Sc3Zn4Ga2 (C2/m) was studied in r²SCAN, where its dNN(Zn–Zn) equals 2.46 Å, its shortest Zn–Ga bond length equals 2.50 Å and its shortest Sc–Zn bond length equals 2.87 Å.
Within r2SCAN+rVV10, orthorhombic TiNbO₄(OH) (No. 62) is found to have an energy above the convex hull of 47 meV atom⁻¹, an energy of cohesion of 6.24 eV atom⁻¹ and a crystal density of 3.61 g/cm^3.
rhombohedral Sc₄Ru₂Zn (No. 166) was studied in r²SCAN, where its ħω_p (intraband, unscreened) equals 3.69 eV, its lowest unscreened intraband plasma energy over electric-field directions equals 3.33 eV, its position of the lowest plasmon resonance equals 12.84 eV, its plasmonic quality factor −ε1/ε2 at 633 nm equals 0.06, its fraction of incident sunlight absorbed by an opaque specimen equals 44 % and its T_vis of a 10 nm film equals 23 %.
monoclinic Li₃YBr₆ (lithium yttrium bromide) (No. 5) was studied in r2SCAN+rVV10, where its shortest Li–Br bond length equals 2.70 Å and its shortest Y–Br bond length equals 2.78 Å.